tetragonal La2Pd3Al4Ge (space group #115)
functional: DFT (r2SCAN)
conventional cell volume: 198.7 Å³
number of formula units Z: 1

Sb6O13 (space group Cm)
functional: DFT (r2SCAN)
conventional cell volume: 560.5 Å³
number of formula units Z: 2

tetragonal Ti2TaBi (space group #123)
functional: DFT (r2SCAN)
conventional cell volume: 75.20 Å³
number of atoms in the cell: 4

Mg3Mo2O6 (space group C2/c)
functional: r2SCAN+U
conventional cell volume (Z = 4): 473.4 Å³